Calculated properties

crystal; space group; theory; remark; energy of mixing from CoInSn and CoSnPb in the P4/mbm structure [meV/atom]
Co2InSn2Pb; Cmmm, no. 65; optB88-vdW; doubtful: it includes the strain energy of another functional's geometry; 4.046